orthorhombic Sr2AlVO5 in Ima2 / r²SCAN+U / effective hole mass along the crystallographic c axis: 7.6 m_0 / b-axis hole mass mh,b: 20 m_0
rhombohedral KPrS2 in R-3m, holes / r²SCAN+SOC / maximum S²σ/τ at 300 K for abs(S) ≥ 100 μV/K: 6.5 ×10¹⁰ W/(m K² s)
CoO2 in C2/m / r²SCAN+U+rVV10 / antiferromagnetic ordering temperature: 35 K / TMF: 69 K / Curie-Weiss temperature θCW: -93 K / magnon bandwidth: 44 meV / spin-wave velocity along the fastest direction: 16 km/s / lowest magnon velocity: 4.7 km/s
hexagonal HfMn2 in P6_3/mmc / PBEsol+DMFT at 600 K with a fixed double counting / relative DMFT spectral weight of the magnetic ions at the poorer gap edge (taken as 0 for no gap or a gap set by a wide band): 0.00 % / DMFT average long-lived local moment per Mn atom: 1.41 μB
Mn3Fe3PtCo in P4mm, -0.75% biaxial strain in the (001) plane / DFT (r2SCAN) / DOS near EF (about ±0.2 eV): 1.005 states/eV per atom / spin polarisation near the Fermi level: -3.87 % / largest atomic spin magnetic moment: 3.045 μB
monoclinic Y6GeS5 in C2/m / DFT (r2SCAN) / interband ε2 at 0.5 eV: 22 / interband ε2 at 0.75 eV: 6.0 / interband ε2 at 1 eV: 2.5 / interband ε2 at 1.25 eV: 1.4 / interband ε2 at 1.5 eV: 1.1 / interband ε2 at 2 eV: 1.7
rhombohedral ScFe in R-3m / DFT (r2SCAN) / total magnetic moment per atom: 0.83 μ_B/atom
triclinic C14H18ClNO2 in P-1 / hybrid DFT (HSE06) / computed smallest valence-to-conduction band separation at the same k-point: 4.74 eV / computed SOC-corrected band gap: 4.72 eV